* monoclinic Rb$_2$Ni$_3$F$_8$ (C2/m, #12): hybrid DFT (HSE06) maximum absolute local magnetic moment on Ni (atomic-sphere integration) 1.76 Bohr magnetons
* Ca2Pd4GaGe3 (P-4m2): DFT (r2SCAN) closest Pd–Ge contact distance 2.46 Å, closest Pd–Ga contact distance 2.54 Å, closest Ca–Pd contact distance 3.24 Å